DFT-r2SCAN run on orthorhombic perovskite KCdF3, (001) surface, outermost layer 2 F, subsurface F, from the bulk band edges finished: surface EA = 3.29 eV